DFT results

Formula, Space group, Theory, Result
monoclinic HfO2, -, r2SCAN meta-GGA, volume of the unit cell 138.5 Å³; number of formula units Z 4
spinel ZnAl2S4, -, DFT (PBEsol), unit-cell volume 992.5 Å³; number of atoms in the cell 56; volume per atom 17.72 Å³
orthorhombic Co3 Fe2 Ni3, Pmmm, PET-OMat-S (machine-learned potential), unit cell volume 87.92 Å³; number of atoms in the cell 8; volume per atom 10.99 Å³
monoclinic Au2 Co1 Te5, P21/m, r2SCAN+rVV10, unit cell volume (16 atoms) 395.5 Å³
trigonal H1 In1 Sn1 Sr1, P3m1, PET-OMAD-S+D3(BJ) (machine-learned potential), unit cell volume (4 atoms) 89.64 Å³; volume per atom 22.41 Å³
tetragonal Hf1 O6 Sr2 Zr1, P4mm, DFT (PBEsol), unit cell volume 139.5 Å³; number of atoms in the cell 10
pyrochlore Lu2V2O7, -, HSE06 hybrid DFT, unit cell volume 967.9 Å³; number of formula units Z 8
Heusler LiAg2Sn, Fm-3m, PET-MAD-S 1.6 (machine-learned potential), conventional cell volume 289.4 Å³; number of atoms in the cell 16
CrGa4, Im-3m, DFT (PBEsol), volume of the unit cell (10 atoms) 173.8 Å³
rhombohedral Li24 Nb7 O32 Pt1, R3m, r2SCAN meta-GGA, volume of the conventional unit cell (hexagonal axes) 1774 Å³; number of atoms in the cell 192
hexagonal Ag1 Ce1 Mg1, P-62m, DFT (PBE), conventional cell volume (9 atoms) 226.8 Å³; volume per atom 25.20 Å³
triclinic Cl8 Cu2 Na1 Np1, P-1, r2SCAN+rVV10, cell volume (Z = 1) 299.9 Å³